According to r2SCAN+D4, CsKRb2Ag4Te4 (space group I4mm) has a unit-cell volume (24 atoms) of 782.4 Å³. At the LDA level, NaGaSe2 (space group I-42d) shows a unit-cell volume of 404.7 Å³, a number of atoms in the cell of 16 and a volume per atom of 25.29 Å³. According to MACE-MPA-0 (machine-learned potential), CoPtF6 (space group R-3) has a cell volume V (hexagonal axes) of 329.7 Å³, a number of formula units Z of 3 and a volume per atom of 13.74 Å³. According to r2SCAN, MoFeIrSn (space group R3m) has a unit-cell volume (hexagonal axes) of 185.6 Å³, a number of formula units Z of 3 and a volume per atom of 15.47 Å³. At the PBEsol level, CoRh3Ir2P3 (space group Imm2) shows a conventional cell volume of 242.5 Å³ and a number of formula units Z of 2. At the GFN1-xTB (tight binding) level, Ga5AlP6 (space group Pm) shows a unit cell volume of 267.8 Å³ and a number of atoms in the cell of 12. According to LDA, YGaN2 (space group P-4m2) has a volume of the conventional unit cell (4 atoms) of 56.93 Å³. According to r2SCAN, KSrIrH6 (space group F-43m) has a unit cell volume (36 atoms) of 463.7 Å³.